DFT-r2SCAN gives Y2MnGe3 (space group Pmm2) a D(E_F) of 0.47 per eV per atom. DFT-PBEsol predicts that intermetallic HfZr4Cu (space group P4/mmm, no. 123) has an E_f of -0.04 eV atom⁻¹. DFT-r2SCAN gives intermetallic Cu2AgAu2Zn2 (space group C2/m, no. 12) a B_0 of 130 GPa. DFT-r2SCAN gives lanthanum iridium boride (LaIr2B2) (space group Fddd, no. 70) a D_calc of 11.81 g cm⁻³, a ΔE vs. competing phases of -63 meV per atom, a cohesive energy of the solid of 6.96 eV atom⁻¹ and a total density of states (TDOS) at E_F of 0.40 per eV per atom. DFT-r2SCAN predicts that BiGa2Al(BO3)4 (space group C2, no. 5) has a B_0 of 194 GPa. r²SCAN with HSE06 band edges gives N substituting for S in Tb2Ti2O5S2 (space group I4/mmm, no. 139) (growth conditions giving the lowest defect formation energy) a formation energy at the VBM for charge state -1 of 3.76 eV. strained cells' levels (r²SCAN, without spin-orbit coupling) gives K2GeSe4 (space group P21/c, no. 14) a deformation potential E_def of the valence band of 0.5 eV. DFT-HSE06 gives Ca4N2BrI (space group R-3m) a computed minimum direct energy gap of 3.498 eV and a hole effective mass (harmonic mean over directions) of 0.643 m_0. revPBE predicts that Tl2BiP2S7 (space group C2/c, no. 15) (remark: it relaxed far from the starting structure) has a computed band gap E_g of 2.23 eV. DFT-PBEsol gives intermetallic Au4In7Bi (space group P-43m, no. 215) (remark: doubtful) an average DOS within approximately ±0.4 eV of the Fermi level of 0.316 states/eV per atom. DFT-r2SCAN gives zirconium nickel silicide (Zr4NiSi) (space group I422, no. 97) a principal component of the electric field gradient at the zirconium site of 7.93 ×10²¹ V/m², a (V_xx − V_yy)/V_zz at the Zr site of 0.88, a Zr NQCC (absolute value) of 33.8 MHz, a max. NQR freq. (Zr) of 9.11 MHz, a principal component of the electric field gradient at the nickel site of -2.56 ×10²¹ V/m² and a (V_xx − V_yy)/V_zz at the Ni site of 0.00. r²SCAN+rVV10 predicts that C12H8CuN5S2 (space group P-1, no. 2) has a C24 of 1.1 GPa, a C25 of -2.4 GPa, a C26 of -1.5 GPa, a C34 of 2.7 GPa, a C35 of -4.4 GPa and a C36 of -0.9 GPa. DFT-r2SCAN gives the N interstitial in tantalum gallium silicide (Ta5Ga2Si) (space group I4/mcm, no. 140) an E_bind (single N interstitial) of 0.79 eV and a lattice volume expansion due to a single nitrogen interstitial of 9.8 Å3. DFT-r2SCAN predicts that filled skutterudite UPt4Ge12 has a D(E_F) of 0.51 per eV per atom. DFT-r2SCAN gives intermetallic CaZnAl (space group Pnma, no. 62) a number of 3d electrons per zinc atom in filled states of 10, a normalized first moment of the occupied Zn 3d projected density of states about E_F of -7.36 eV, a number of 3p electrons per aluminum atom in filled states of 3.3 and a normalized first moment of the occupied Al 3p projected density of states about E_F of -2.01 eV. DFT-HSE06 gives manganese palladium telluride (Mn3Pd2Te8) (space group C2/m, no. 12) a computed band gap E_g of 0.00 eV.